Computed values

We ran r2SCAN meta-GGA on Co1 Ga1 Hf1 Pd1 (F4̄3m) and found that its sizes of spin moments (with spin-orbit coupling, Co) is 1.64 μB. We ran r²SCAN+U on NiFe2(PO4)2 (P21/c) and found that its highest phonon frequency is 1147 cm-1, its highest longitudinal phonon frequency at gamma is 1147 cm-1, its mean phonon frequency is 462 cm-1, its Debye temperature of the mean phonon frequency is 886 K, its widest phonon gap is 242 cm-1 and its zero point energy is 85.9 meV/atom. When Y3RuN (Cmcm) is calculated with r2SCAN meta-GGA, the bulk modulus is 102 GPa. We ran r2SCAN meta-GGA on Ag4 Ca1 Mg2 Zn1 (R3̄m) and found that its mean Bader charge (Ca) is 1.40 e, its mean Bader charge (Mg) is 1.48 e, its mean Bader charge (Ag) is -1.12 e and its mean Bader charge (Zn) is 0.13 e. We ran r²SCAN+rVV10 on NaSCN·2H₂O (P1̄) and found that its electrons per atom (filled shells, H 1s) is 0.4, its band centre from the valence band top (filled shells, H 1s) is -7.15 eV, its electrons per atom (filled shells, S 3p) is 4.3 and its band centre from the valence band top (filled shells, S 3p) is -1.76 eV. When Mg4NiPt3 (I4/mmm) is calculated with r2SCAN meta-GGA, the interband ε2 (0.5 eV) is 47, the interband ε2 (0.75 eV) is 30, the interband ε2 (1 eV) is 25, the interband ε2 (1.25 eV) is 22, the interband ε2 (1.5 eV) is 19 and the interband ε2 (2 eV) is 15. When Al1 Cu1 Ga1 Ir1 (Cmme) is calculated with r2SCAN meta-GGA, the absorption of a small sphere in water (400 to 700 nm) is 8.7 μm²/μm³ and the absorption of a small sphere in water (700 to 1350 nm) is 1.6 μm²/μm³. When Ca5 Ga3 (1 0 1) (I4/mcm) (outermost layer Ca, subsurface Ga, Ca, Ga, Ca and Ca) is calculated with r2SCAN meta-GGA, the work function is 2.8 eV. We ran HSE06 hybrid DFT on the (111) surface of FeSi-type RuSi (P213) (ending in Ru over 3 Si, from the bulk band edges) and found that its surface electron affinity is 4.2 eV. When MgZr3N (Pmmm) (-3.6% biaxial strain in the (100) plane) is calculated with r²SCAN+SOC, the density of states within about 0.2 eV of the Fermi level is 0.484 states/eV per atom, the energy relative to the unstrained cell is 41.78 meV/atom and the mean in-plane stress, positive in tension is -10.34 GPa. When a film of enargite-type Cu₃PSe₄ (010) on scheelite-type CaZnF₄ (112) is calculated with r²SCAN+rVV10, the work of separation is 0.504 J/m², the shortest distance across is 2.08 Å and the interface dipole is -0.711 eV. We ran r²SCAN+rVV10 on a film of face-centered cubic Pt (110) on cubic Ca₃BiN (110) (remark: this method failed a lab check: work of separation) and found that its work of separation is 2.65 J/m². We ran r2SCAN meta-GGA on VRh4Ge2 (R-3m) and found that its states at the Fermi level is 0.26 per eV per atom. When the (110) surface of α-CsCl (Pm-3m) (ending in CsCl over CsCl, from the bulk band edges) is calculated with r²SCAN+rVV10, the surface ionization energy is 6.1 eV. In the lab, CsCl (Pm-3m) shows a surface ionisation energy of 7.71 eV (photoelectric threshold). We ran DFT (PBEsol) on Al9 Cu1 Mo2 (P312) and found that its lowest optical phonon at the zone centre (negative if imaginary) is 107.7 cm⁻¹. When Ra3 S4 Sr1 (Cmmm) is calculated with r²SCAN+rVV10, the electron density of states mass is 0.64 m_e, the effective density of conduction states at 300 K is 1.3e+19 per cm³, the distance to the next conduction band is 0.06 eV, the hole mass is 1.0 m_e, the hole density of states mass is 3.3 m_e and the effective density of valence states at 300 K is 1.5e+20 per cm³. We ran r2SCAN meta-GGA on Ca4 O19 P6 (P1̄) and found that its static dielectric constant is 8. We ran r²SCAN+U on Ba2 F1 Mn1 O3 (P4/nmm) (evaluated at temperature T = 300 K) and found that its lattice thermal conductivity is 3.3 W/(m K), its isotopically pure lattice thermal conductivity is 3.3 W/(m K), its lattice thermal conductivity in 100 nm grains is 2.7 W/(m K), its lattice thermal diffusivity is 1.4 mm²/s, its isochoric heat capacity is 2.34 MJ/(m³ K) and its heat capacity weighted anharmonic linewidth percent of frequency is 3.7. We ran r²SCAN+rVV10 on CsRbCdBr4 (P21/m) and found that its energy above hull is 30 meV/atom, its cohesive energy is 2.88 eV/atom and its density is 4.12 g/cm³. When F on S's site in WS2 (P-6m2) (site 2h at 1/3 2/3 0.08) is calculated with r²SCAN+rVV10 with HSE06 band edges, the unpaired electrons (charge +1) is 0.00, the unpaired electrons (charge 0) is 1 and the unpaired electrons (charge -1) is 0.00. When Ag1 Bi1 F4 (I4₁md) is calculated with HSE06 hybrid DFT, the theoretical least direct gap is 4.93 eV, the theoretical band gap with spin-orbit coupling is 3.98 eV and the theoretical least direct gap with spin-orbit coupling is 4.16 eV. We ran r2SCAN meta-GGA on a random alloy of Mn0.75Co0.25B (Pnma) and found that its mean nearest neighbour distances (Mn–B) is 2.17 Å and its mean nearest neighbour distances (Co–B) is 2.16 Å. When Ca2 La1 Si6 (P6/mmm) is calculated with r2SCAN meta-GGA, the permittivity at 633 nm (ε1) is -12 and the permittivity at 633 nm (ε2) is 7.3. We ran r²SCAN+rVV10 on a film of rhombohedral NaYS₂ (0001) on rhombohedral CuInO₂ (011̄2) and found that its work of separation is 0.46 J/m², its shortest distance across is 2.14 Å and its interface dipole is -1.95 eV. When Ni2 Pu1 Rb2 S4 (C2/m) is calculated with HSE06 hybrid DFT, the theoretical gap of one spin is 3.49 eV. When Hf2 Pd1 Si2 (Immm) (under 4.5 GPa) is calculated with r2SCAN meta-GGA, the longest distance from Si to its first shell of neighbours is 2.405 Å and the change in volume is -2.462 %. We ran HSE06 hybrid DFT on Na4 Ni1 O6 Te1 (P1̄) and found that its electronic permittivity is 3.02, its refractive index is 1.74, its birefringence is 0.131, its reflectance below the gap is 0.073 and its electronic polarisability is 13.2 Å³ per formula unit. When C₂H₈FN₄O₄P (Cc) (under 3 GPa) is calculated with HSE06+BSE, the binding energy of the lowest direct exciton is 2.604 eV, the energy of the lowest bright exciton is 5.117 eV and the refractive index at 589 nm with excitons is 1.727. When Hf4SiN2 (Cmcm) is calculated with G₀W₀@r²SCAN, the lifetime of electrons at 2 eV by G0W0 is 8.4 fs, the inelastic mean free path of electrons at 2 eV by G0W0 is 3.1 nm, the inelastic mean free path of electrons at 5 eV by G0W0 is 0.7 nm, the lifetime of holes at 2 eV by G0W0 is 5.7 fs and the inelastic mean free path of holes at 2 eV by G0W0 is 1.5 nm. We ran r²SCAN+rVV10 on a film of cubic TaN (100) on cubic Sc₄C₃ (100) and found that its shortest distance across is 2.02 Å. When Cu1 Sc2 Zn16 (R3m) is calculated with r2SCAN meta-GGA, the field gradient Vzz (Cu) is -1.52 ×10²¹ V/m², the field gradient's asymmetry (Cu) is 0.00, the quadrupole coupling size (Cu) is 8.11 MHz and the highest NQR line (Cu) is 4.05 MHz. When Ge1 Nb1 O1 (P2₁) is calculated with r2SCAN meta-GGA, the formation energy is -1.5 eV per atom.